Calculated properties

tetragonal LaYV₂O₈ [I4̄m2, #119] by r2SCAN meta-GGA -> mean optical dielectric constant 4.00, average static dielectric constant 11.7, mean polar phonon frequency 61 meV, average phonon energy ⟨ħω⟩ 47 meV